{"formula": "VOTe", "sg": "Pmmn", "xc": "r²SCAN+rVV10", "V-projected spin moment magnitude from a calculation with spin-orbit coupling [μB]": 1.39, "Te-projected spin moment magnitude from a calculation with spin-orbit coupling [μB]": 0.17, "total spin magnetic moment with spin-orbit coupling [μB per formula unit]": 1.56}
{"formula": "CsPtH2F8", "sg": "P-1", "xc": "DFT-r2SCAN", "Pt-projected spin moment magnitude from a calculation with spin-orbit coupling [μB]": 0.30}
{"formula": "Ra2AcUO6", "sg": "Fm-3m", "xc": "r²SCAN+U", "U-projected spin moment magnitude from a calculation with spin-orbit coupling [μB]": 0.84}
{"formula": "KPbMnCl5", "sg": "C2/c", "xc": "r²SCAN+U+rVV10", "Mn-projected spin moment magnitude from a calculation with spin-orbit coupling [μB]": 4.33}